Calculated properties

formula, symmetry, method, E_hull [meV/atom], cohesive energy of the solid [eV atom⁻¹], electronic DOS g(EF) [per eV per atom], bare Sommerfeld coefficient [mJ/(mol K²)], density ρ [g/cc], spin-orbit-corrected formation energy per atom [eV atom⁻¹]
UAm₂N₄, "Pbam, no. 55", r²SCAN, 0.0, 5.61, 0.96, 15.75, 12.47, -1.539